Calculated properties

Ga1 Ni2 Ti3 (P4/mmm, #123); MACE-MPA-0 (machine-learned potential); elastic stiffness constant C44 56.59 GPa; Poisson's ratio (Voigt–Reuss–Hill average) 0.368; longitudinal wave velocity of the polycrystalline aggregate 5.275 km s⁻¹; transverse wave speed c_T in a polycrystalline solid 2.408 km s⁻¹; Debye temperature (elastic) 332.2 K